Simulation summary

Compound  Functional  Result
Fm-3m Al(100) on I4/mmm Sr2ZnN2(001)  r2SCAN+rVV10  smallest cross-interface atomic separation 1.80 angstrom; interface dipole 2.59 eV
orthorhombic RuGa2(001) with a cubic Ca(111) overlayer  r2SCAN+rVV10  smallest cross-interface atomic separation 2.85 angstrom; interface dipole -1.69 eV
Pm-3m NbRh3(100) on I41/a CaZnF4(001)  r2SCAN+rVV10  smallest cross-interface atomic separation 2.02 angstrom; interface dipole -0.443 eV
orthorhombic Bi2TeO5(100) with an orthorhombic YSi(111) overlayer, lattice match 2  r2SCAN+rVV10  smallest cross-interface atomic separation 2.12 angstrom; interface dipole 0.257 eV
hexagonal AlN(11-20) with a tetragonal Zr2Si(101) overlayer, lattice match 2  r2SCAN+rVV10  smallest cross-interface atomic separation 2.10 angstrom; interface dipole -0.440 eV
rhombohedral ZnPtF6(01-12) with a hexagonal PdTe(0001) overlayer  r2SCAN+rVV10  smallest cross-interface atomic separation 2.80 angstrom
cubic MgS(100) with a hexagonal AuSn(0001) overlayer  r2SCAN+rVV10  smallest cross-interface atomic separation 2.47 angstrom
P42/n Hf3Ge(100) on P4/nmm CaHCl(001)  r2SCAN+rVV10  smallest cross-interface atomic separation 2.51 angstrom; interface dipole 0.56 eV
Fm-3m YB12(110) on P-4m2 CdZnTe2(100) [zincblende (110)]  r2SCAN+rVV10  smallest cross-interface atomic separation 2.28 angstrom; interface dipole -1.17 eV
cubic InAs(110) with a cubic C(110) overlayer  r2SCAN+rVV10  smallest cross-interface atomic separation 2.00 angstrom
hexagonal MoS2(0001) with a tetragonal Mn3Ga(001) overlayer  r2SCAN+rVV10  smallest cross-interface atomic separation 2.34 angstrom; interface dipole -0.675 eV
trigonal SiO2(10-11) with an orthorhombic Ag2BaSnSe4(001) overlayer, lattice match 2  r2SCAN+rVV10  smallest cross-interface atomic separation 2.22 angstrom
orthorhombic SrGd2O4(001) with a cubic Ag(110) overlayer  r2SCAN+rVV10  smallest cross-interface atomic separation 2.22 angstrom; interface dipole 0.951 eV
P-6m2 TaN(10-10) on F-43m CdS(100)  r2SCAN+rVV10  smallest cross-interface atomic separation 2.35 angstrom; interface dipole 0.03 eV
tetragonal TeO2(101) with a rhombohedral Ni3C(01-12) overlayer  r2SCAN+rVV10  smallest cross-interface atomic separation 1.86 angstrom; interface dipole -0.43 eV
orthorhombic Sn2S3(101) with an orthorhombic ScGe2(021) overlayer  r2SCAN+rVV10  smallest cross-interface atomic separation 2.87 angstrom; interface dipole 0.19 eV
Fm-3m ThN(100) on R-3m B6As(10-11)  r2SCAN+rVV10  smallest cross-interface atomic separation 2.59 angstrom; interface dipole -3.39 eV
tetragonal SnO2(100) with a hexagonal YCu5(10-10) overlayer  r2SCAN+rVV10  smallest cross-interface atomic separation 2.01 angstrom; interface dipole -2.70 eV
cubic YN(100) with a cubic NbN(100) overlayer  r2SCAN+rVV10  smallest cross-interface atomic separation 2.38 angstrom; interface dipole 0.61 eV
rhombohedral NaYS2(0001) with a tetragonal TaAs(103) overlayer  r2SCAN+rVV10  smallest cross-interface atomic separation 2.93 angstrom; interface dipole 1.39 eV
Fm-3m Ir(110) on I4/mmm Sr2TiO4(001), fit 2  r2SCAN+rVV10  smallest cross-interface atomic separation 2.13 angstrom; interface dipole 3.48 eV
rhombohedral NaInSe2(10-14) with a cubic Cu3NbSe4(100) overlayer  r2SCAN+rVV10  smallest cross-interface atomic separation 2.28 angstrom
cubic Gd2O3(110) with a tetragonal TiAl3(112) overlayer  r2SCAN+rVV10  smallest cross-interface atomic separation 1.84 angstrom; interface dipole 2.21 eV
orthorhombic YScO3(110) with a trigonal PdTe2(0001) overlayer  r2SCAN+rVV10  smallest cross-interface atomic separation 2.06 angstrom; interface dipole 1.57 eV